Simulation summary

Nb2Ni (space group Cmmm), Cmmm order
functional: LDA
remark: doubtful: it includes the strain energy of another functional's geometry
energy relative to the Fmmm ordering: 93.39 meV/atom